First-principles data

| Crystal | Symmetry | Method | Remark | Net magnetic moment [μB per formula unit] |
|---|---|---|---|---|
| NiBi₂ | #225 | optB88-vdW | - | 0.00 |
| CoNiIr₃In₂ | #39 | r2SCAN | - | 3.83 |
| ScVAl₄ | #216 | r2SCAN | - | 1.0 |
| KNaMoBr₆ | #163 | r2SCAN+U+rVV10 | - | 2.00 |
| Ti₆PdZn | #200 | r2SCAN+rVV10 | - | 0.00 |
| Co₂Ag | #139 | r2SCAN+SOC | another spin order may be lower | 3.56 |
| Ru₃Ir₅ | #119 | r2SCAN | - | 0.00 |
| Ni₁₂In₂AlGa | #139 | r2SCAN | another spin order may be lower | 3.43 |
| YWO4 | P21/m | r2SCAN+U | - | 0.00 |
| Al₂H₃F₃ | #1 | r2SCAN | - | 0.00 |
| Sn3Te2Se | P-3m1 | r2SCAN+rVV10 | - | 0.00 |
| CaCoNp₂N₄ | #63 | r2SCAN | - | 3.00 |
| YFe₃ | #166 | PBE | - | 5.52 |
| Ca3RhFeO6 | R-3c | PBE+U | - | 0.00 |
| ZrTiPd | Amm2 | r2SCAN | the magnetic order is undecided | 0.26 |
| Ca₂Pd₃O₅ | #66 | r2SCAN | - | 0.00 |